[TM] intermetallic TaIrCo4 in No. 216: cell volume V = 289.4 Å³, number of atoms in the cell = 24
[PET-OMAD-S (machine-learned potential)] intermetallic Ca2RuGa in No. 160: cell volume V (hexagonal axes, Z = 3) = 337.2 Å³
[HISS] wurtzite BP: cell volume V = 45.84 Å³, number of formula units Z = 2, volume per atom = 11.46 Å³
[hybrid DFT (HSE06)] intermetallic YSc5Al4 in No. 123: cell volume V = 211.8 Å³, number of atoms in the cell = 10
[DFT-PBEsol] magnesium lead sulfide (Mg2PbS3) in No. 164: cell volume V = 120.6 Å³, number of formula units Z = 1
[DFT (r2SCAN)] intermetallic SrIn5Ga in No. 123: cell volume V = 189.3 Å³, number of atoms in the cell = 7, volume per atom = 27.04 Å³
[r²SCAN+U] iron titanium oxide (Fe2Ti2O7) in No. 12: cell volume V (44 atoms) = 460.2 Å³
[DFT (r2SCAN)] ZnHf2Ge3Se in No. 129: cell volume V (14 atoms) = 248.4 Å³